[PBEsol] AgCu2 (P-3m1): cell volume V (Z = 2) = 79.28 Å³, volume per atom = 13.21 Å³
[PET-OMat-S (machine-learned potential)] Ni2Cu2In3Sn (Pmm2): cell volume V (8 atoms) = 138.5 Å³
[r2SCAN] Pt2In (P-1): cell volume V = 100.3 Å³, number of formula units Z = 2
[r2SCAN] Ga3Lu (Pm-3m): cell volume V (Z = 1) = 72.16 Å³, volume per atom = 18.04 Å³
[r2SCAN] IrGe (P21/c): cell volume V (8 atoms) = 121.0 Å³
[SevenNet-0 (machine-learned potential)] CdMnTe2 (Cm): cell volume V (8 atoms) = 273.2 Å³
[HSE06] Co2P (Fm-3m): cell volume V (Z = 4) = 130.2 Å³
[PBE] BaSr3Si8 (R32): cell volume V (hexagonal axes) = 865.1 Å³, number of atoms in the cell = 36
[HSEsol] CdI6Tl4 (P4/mnc): cell volume V (Z = 2) = 798.6 Å³
[r2SCAN] MgAgSb (I-4c2): cell volume V = 1076 Å³, number of atoms in the cell = 48
[r2SCAN] Si2GeO6 (C222): cell volume V (Z = 2) = 261.4 Å³, volume per atom = 14.52 Å³
[r²SCAN+rVV10] SSeTe4Zn6 (I222): cell volume V = 557.5 Å³, number of atoms in the cell = 24
[MACE-MPA-0 (machine-learned potential)] FePt3 (I4/mmm): cell volume V = 119.3 Å³, number of formula units Z = 2
[PET-OMAD-S (machine-learned potential)] BiI2LaO2 (P4mm): cell volume V = 153.4 Å³, number of formula units Z = 1
[AM05] AlPt2Si2 (C2/m): cell volume V = 158.5 Å³, number of formula units Z = 2
[r2SCAN] barium metatantalate (P4/mmm): cell volume V (9 atoms) = 127.2 Å³